Calculated properties

Crystal, Symmetry, Functional, Remark, Result
Mn₆Fe₅Ge, "Cmmm, orthorhombic", DFT (PBEsol), -, cell volume V (Z = 2) 262.0 Å³
TiNbRu₄Al₂, "R3̄m, rhombohedral", PET-MAD-S 1.6 (machine-learned potential), -, "cell volume V (hexagonal axes, 24 atoms) 341.3 Å³"
Ba₂TmO₃F, "I4mm, tetragonal", DFT (r2SCAN), -, conventional cell volume (14 atoms) 251.6 Å³
Fe8Co2Si, C2/m, DFT (r2SCAN), -, unit cell volume (22 atoms) 252.3 Å³
K₂TiO₃, "Pna2₁, orthorhombic", r2SCAN+rVV10, -, volume of the unit cell (24 atoms) 425.3 Å³
MoB₄, "Immm, orthorhombic", PET-OMAD-S (machine-learned potential), -, conventional cell volume 84.18 Å³; number of formula units Z 2
Ta₂NiH₃, "Cc, monoclinic", DFT (r2SCAN), -, cell volume (24 atoms) 211.0 Å³
RbInMo8O16, P-1, DFT (r2SCAN), -, conventional cell volume 357.5 Å³; number of atoms in the cell 26; volume per atom 13.75 Å³
NbRhPtZn, F222, hybrid DFT (HSE06), -, unit cell volume 236.9 Å³; number of atoms in the cell 16; volume per atom 14.81 Å³
C₃Si, "Pmma, orthorhombic", DFT (PBEsol), -, volume of the unit cell 63.77 Å³; number of atoms in the cell 8; volume per atom 7.971 Å³
Ni₇O₈, "C2/m, monoclinic", PBE+U, -, unit cell volume (30 atoms) 302.7 Å³; volume per atom 10.09 Å³
ZnBeS₂, "R3m, rhombohedral", DFT (r2SCAN), -, conventional cell volume (hexagonal axes) 203.8 Å³; number of formula units Z 3
Co₂N, "P4/mmm, tetragonal", DFT (r2SCAN), -, unit cell volume 28.29 Å³; number of formula units Z 1; volume per atom 9.430 Å³
NbZn2Al, P4/mmm, DFT (r2SCAN), -, unit cell volume (Z = 1) 60.08 Å³; volume per atom 15.02 Å³
Ta₂MoCN₂, "Amm2, orthorhombic", DFT (LDA), -, unit-cell volume 131.7 Å³; number of atoms in the cell 12
BaPbTi₂O₆, "I4mm, tetragonal", MACE-MPA-0 (machine-learned potential), doubtful: it relaxed to a cell whose proportions differ from the given one's by over 8%, cell volume V 276.9 Å³; number of formula units Z 2
low cristobalite (SiO₂), -, non-SCC DFTB (tight binding), -, conventional cell volume 162.2 Å³; number of atoms in the cell 12; volume per atom 13.52 Å³
Cu₂GaBS₄, "I4̄, tetragonal", DFT (PBEsol), -, volume of the unit cell 254.8 Å³; number of atoms in the cell 16
YGa, Cmcm, MACE-MPA-0 (machine-learned potential), -, unit cell volume 192.7 Å³; number of formula units Z 4
In4PAs2Sb, P-42m, DFT (r2SCAN), -, unit-cell volume 235.0 Å³; number of atoms in the cell 8; volume per atom 29.38 Å³
PdTl₆, "P4/mmm, tetragonal", MACE-MPA-0 (machine-learned potential), -, cell volume 203.9 Å³; number of atoms in the cell 7
Y2CuZn3Al4, P-4m2, DFT (r2SCAN), -, cell volume (10 atoms) 179.7 Å³
Li₂In₂SiSe₆, "Cc, monoclinic", BLYP, -, volume of the conventional unit cell 1261 Å³; number of formula units Z 4
Ca₂FeSbO₆, "P4/mmm, tetragonal", DFT (PBE), -, unit cell volume 123.2 Å³; number of atoms in the cell 10